amorphous DyN0.27O1.09/GaN insulator-semiconductor interface by r2SCAN with hybrid band edges (remark: a learned potential made the glass; 4f levels left out) => valence-band offset ΔE_v (hole barrier) -0.439 eV
crystalline W3HfN4 electrode on amorphous Al2O3, interfacial oxygen 7 nm⁻² by r2SCAN with HSE06 band edges (remark: a learned potential made the glass; doubtful) => hole barrier height 2.643 eV
amorphous Ba0.9Ga0.1O1.05 on 4H-SiC by r2SCAN with hybrid band edges (remark: a learned potential made the glass) => valence-band offset ΔE_v (hole barrier) 1.056 eV
crystalline MoRu on amorphous ZrO2 by r2SCAN with HSE06 band edges (remark: a learned potential made the glass; doubtful) => hole barrier height 3.732 eV
Ti3Au electrode on amorphous HfSiO4 by r2SCAN with HSE06 band edges (remark: a learned potential made the glass; doubtful) => hole barrier height 4.75 eV
Mo3Ir electrode on amorphous Al2O3 by r2SCAN with HSE06 band edges (remark: a learned potential made the glass; doubtful) => hole barrier height 4.152 eV
crystalline Ta3HfN4 on amorphous HfO2 by r2SCAN with HSE06 band edges (remark: a learned potential made the glass; doubtful) => hole barrier height 3.448 eV
crystalline W3Mo on amorphous HfO2 with 7 O/nm² between them by r2SCAN with HSE06 band edges (remark: a learned potential made the glass; doubtful) => hole barrier height 3.855 eV
interface between Ti3Au and Cd2SeTe (001) by r2SCAN with HSE06 band edges (remark: this method failed its lab check) => hole barrier height 1.21 eV
amorphous Er2Zr2O7/GaN insulator-semiconductor interface by r2SCAN with hybrid band edges (remark: a learned potential made the glass; 4f levels left out) => valence-band offset ΔE_v (hole barrier) 1.306 eV
Mo3Al electrode on amorphous HfSiO4 by r2SCAN with HSE06 band edges (remark: a learned potential made the glass; doubtful) => hole barrier height 4.786 eV
film of hexagonal NiAs (10-11) on orthorhombic InS (100) by r2SCAN+rVV10 with HSE06 band edges (remark: this method failed a lab check: a barrier's change between two metals on one substrate) => hole barrier height 1.83 eV
Ir3Zr on amorphous SiO2 by r2SCAN with HSE06 band edges (remark: a learned potential made the glass; doubtful) => hole barrier height 4.905 eV
Ru3Tc electrode on amorphous ZrO2 by r2SCAN with HSE06 band edges (remark: a learned potential made the glass; doubtful) => hole barrier height 3.53 eV
Pnma Ru4Si3(001) on Fm-3m PbS(100) by r2SCAN+rVV10 with HSE06 band edges (remark: this method failed a lab check: a barrier's change between two metals on one substrate) => hole barrier height 0.377 eV
crystalline Hf3WC4 electrode on amorphous Al2O3 by r2SCAN with HSE06 band edges (remark: a learned potential made the glass; doubtful) => hole barrier height 4.413 eV